crystal	symmetry	system	theory	valence band maximum below the vacuum level [eV]
PbC2O4·2H2O	Pnma	(010) surface, ending in 2 O over CH2, from the bulk band edges	HSE	7.58
BaSO3 (barium sulphite)	R3m, rhombohedral	(11-20) face	r²SCAN	4.86
(1 -1 0) AgP15 surface	P-1, triclinic	AgP3 termination above 2 P, from the bulk band edges	HSE	5.37
YCuO3	Pnma	(010) surface, ending in half a plane of Cu over O, from the bulk band edges	HSE	8.14
NiCl2 (nickel dichloride)	P63mc, hexagonal	two-dimensional crystal, layer count 3	HISS	8.79
FeIn3Ti2O10	P21	(100) surface, ending in O over O and 2 O, from the bulk band edges	r2SCAN+U	6.68
(2-1-11) Na14Mn2O9 surface	P-3, trigonal	Na termination above Na and Na3Mn, from the bulk band edges	HSE	2.70
rhodochrosite (MnCO3)	R-3c	(10-14) surface, ending in O over MnCO, from the bulk band edges	r2SCAN+U	6.36